First-principles data

Compound; Symmetry; Theory; Remark; Total magnetic moment [μB/formula unit]
Co₁₆FeGe₇O₃₂; P4̄3m; r2SCAN; -; 44.00
manganese chloride; P3̄m1; rSCAN; not the ground state; 5.00
KLuP₂S₆; P1̄; r2SCAN; -; 0.00
As₂Ga₃P; Imm2; HSE06; -; 0.00
CaBe2Ge2-type Ir₂Si₂Y; -; PBEsol; -; 0.00
NbO₆RuSr₂; P4/mmm; r2SCAN; -; 1.20
NbO₆VW; Cm; PBE; another spin order may be lower; 2.12
Cu₂HgO₄Sn₂; P2/m; r²SCAN+rVV10; -; 0.00
BrCl₃INb; P2₁; r²SCAN+rVV10; -; 0.00
Ca₂O₅Tl₂; Cmc2₁; r2SCAN; -; 0.00
GaHfO₆Sb; P2₁2₁2; r²SCAN+rVV10; -; 0.00
MnNiTe; F4̄3m; r2SCAN; -; 5.00